Crystal, Symmetry, Case, Method, Remark, Result, expt.
RhPt4, "I4/m, no. 87", "(121) surface plane, outermost layer RhPt4, subsurface RhPt4", DFT-r2SCAN, -, specific surface energy 1.76 J m-2, -
Hg2Pb2AsP2Sb, C2, on the lattice of Cd2Pb2AsP2Sb, PET-MAD-S 1.6 (machine-learned potential), -, min. optical phonon freq. at Γ (imag. as negative) 26.76 cm^-1, -
As2P, "C2/m, no. 12", -, r2SCAN+SOC, "The undoped crystal's own electrons and holes change the coefficient by 10 μV/K or more up to 10¹⁸ per cm³ at 900 K, and the second set's often at heavier doping and lower temperature too. Those values hang on the gap, and on giving electrons and holes the same relaxation time. r2SCAN usually makes a gap too narrow. HSE06 gives these bands a gap of 1.47 eV", 600 K thermoelectric power (TEP) without doping -275 μV/K; 900 K thermoelectric power (TEP) without doping -223 μV/K, -
CsTlPb2Br6, "R3, no. 146", -, r2SCAN+rVV10, -, in-plane (ab) hole effective mass 0.35 m₀; hole mass parallel to the c-axis 0.44 m₀, -
Ag4AuTe5, I4/m, -, r2SCAN+rVV10, -, nearest-neighbour bond length d(Au–Te) 2.80 angstrom; nearest-neighbour bond length d(Ag–Te) 2.85 angstrom, -
MgCdS2, Cm, electrons, r2SCAN+SOC, -, thermoelectric power (TEP) at 300 K with doping of 1e+18 per cubic centimetre -311 μV/K; thermoelectric power (TEP) at 300 K with doping of 1e+19 per cubic centimetre -134 μV/K; thermoelectric power (TEP) at 300 K with doping of 1e+20 per cubic centimetre -36 μV/K, -
Li2TlNpO6, "R3, no. 146", -, DFT-r2SCAN, -, energy separation to the next conduction band 0.15 eV; mh* 1.8 m₀; effective hole mass for density of states calculations 5.1 m₀; VB effective density of states at 300 K 2.9e+20 per cm³; energy offset between the first and second valence bands 0.25 eV, -
Zr2TiPd4Sb4, "I-42m, no. 121", -, GW (G₀W₀@r2SCAN), -, spectral weight of the quasiparticle peak at the VBM 0.76; QP renormalization factor Z_CBM 0.76, -
FrLiPo, "P4/nmm, no. 129", -, r2SCAN+rVV10 shifted to the HSE06 gap, -, calculated E_onset − Eg 0.15 eV; threshold energy for direct absorption of 10 per micrometer 2.95 eV; α at 589 nm (direct transitions only) 1.6 per μm; theoretical maximum power conversion efficiency of a 0.5 μm thick solar cell from direct absorption 19.8 %, -
"junction between CaZrxTi1−xO3 (x = 0.75) and YScO3, coherently strained to (001)-oriented CaZr0.75Ti0.25O3", -, -, a dielectric-dependent hybrid+SOC, -, ΔEv (CaZr0.75Ti0.25O3 relative to YScO3) -0.363 eV; calculated Eg(CaZr0.75Ti0.25O3) 4.994 eV; calculated Eg(YScO3) 6.642 eV, -
Al2Ge2O7, "C2/c, no. 15", -, DFT-r2SCAN, -, strongest IR peak position 728 cm^-1; IR intensity of the most intense mode 1211 km/mol; total intensity of the IR-active modes 7549 km/mol; highest polar longitudinal optical phonon frequency 1037 cm^-1, -
YbCdSn, "P-62m, no. 189", -, DFT-r2SCAN, -, 1D u_rms(Yb) at 0 K 0.039 angstrom; 1D u_rms(Cd) at 0 K 0.045 angstrom; 1D u_rms(Sn) at 0 K 0.039 angstrom, -
Ga2O3, "R3m, no. 160", -, DFT-r2SCAN, -, electron band mass 0.25 m₀, "Ga2O3 (β, C2/m): electron mass = 0.28 m_e (single crystal, approximate)"
YIn5N6, "P3m1, no. 156", "temperature: 300, grain: 50", "Boltzmann equation in PET-MAD, on a structure that the potential relaxed and DFT didn't", -, "isotropic average of the lattice thermal conductivity κl at 300 K from MLP-based BTE calculations 30.15 W/m-K; maximum directional lattice thermal conductivity κ_lat at T = 300 K (BTE with MLIP force constants) 32.81 W/m-K; MLIP-BTE phonon thermal conductivity at 300 K, minimised over all directions 28.82 W/m-K; ratio of κL along the most conductive direction to that along the least conductive at 300 K (Boltzmann transport, ML interatomic potential) 1.14; average isotopically pure lattice thermal conductivity at 300 K (BTE, machine-learning potential) 31.43 W/m-K; avg. phonon linewidth/frequency (300 K, BTE, ML potential) 0.30 %", -
Ba4BiTeSBr, "I-4m2, no. 119", -, DFT-HSE06, -, calculated bandgap energy 1.09 eV, -
MgCdSe2, "P-4m2, no. 115", -, "PBEsol, with HSE06's band energies", -, "acoustic phonon contribution to electron resistivity (to the nearest 5%) 0.00 %; electron transport relaxation time τe 38 fs; electron mobility along the highest-mobility axis (full matrix elements) 380 cm2/V·s; absolute value of the Seebeck coefficient S at n = 10¹⁸ cm⁻³ (n-type, same model) 240 μV/K; conduction-band density-of-states mass from the HSE06 band structure 0.17 m₀; μe ⊥ c (tetragonal, trigonal or hexagonal) 380 cm2/V·s", -